Simulation summary

We ran r2SCAN on RhPdBaO6 in P312 (at 600 K) and found that its cubic anharmonicity of the forces at classical thermal amplitudes as a percentage of the harmonic term is 22, its four-phonon scattering as a percentage of all scattering of heat-carrying phonons is 14 and its percentage of κ_lat carried by phonon coherences is 11.

When Al2CrS4 in P-1 (at 300 K) is calculated with r2SCAN, the cubic anharmonicity of the forces at classical thermal amplitudes as a percentage of the harmonic term is 17, the four-phonon scattering as a percentage of all scattering of heat-carrying phonons is 20 and the percentage of κ_lat carried by phonon coherences is 12.

When wurtzite gallium phosphide (at 300 K) is calculated with r2SCAN, the cubic anharmonicity of the forces at classical thermal amplitudes as a percentage of the harmonic term is 15, the four-phonon scattering as a percentage of all scattering of heat-carrying phonons is 19 and the percentage of κ_lat carried by phonon coherences is 0.00.

When CuSeO4 in P21/m (at 600 K) is calculated with r2SCAN, the cubic anharmonicity of the forces at classical thermal amplitudes as a percentage of the harmonic term is 23, the four-phonon scattering as a percentage of all scattering of heat-carrying phonons is 25 and the percentage of κ_lat carried by phonon coherences is 23.

We ran r2SCAN on smithsonite (ZnCO3) in R-3c (at 300 K) and found that its cubic anharmonicity of the forces at classical thermal amplitudes as a percentage of the harmonic term is 13, its four-phonon scattering as a percentage of all scattering of heat-carrying phonons is 8 and its percentage of κ_lat carried by phonon coherences is 7.

We ran r2SCAN on pyrochlore lutetium pyrogermanate in Fd-3m (at 600 K) and found that its cubic anharmonicity of the forces at classical thermal amplitudes as a percentage of the harmonic term is 17, its four-phonon scattering as a percentage of all scattering of heat-carrying phonons is 20 and its percentage of κ_lat carried by phonon coherences is 33.

When monoclinic gallium telluride in C2/m (at 300 K) is calculated with r2SCAN+rVV10, the cubic anharmonicity of the forces at classical thermal amplitudes as a percentage of the harmonic term is 18, the four-phonon scattering as a percentage of all scattering of heat-carrying phonons is 8 and the percentage of κ_lat carried by phonon coherences is 1.

When ErCoO3 in Pnma (at 600 K) is calculated with r2SCAN+U, the cubic anharmonicity of the forces at classical thermal amplitudes as a percentage of the harmonic term is 20, the four-phonon scattering as a percentage of all scattering of heat-carrying phonons is 9 and the percentage of κ_lat carried by phonon coherences is 10.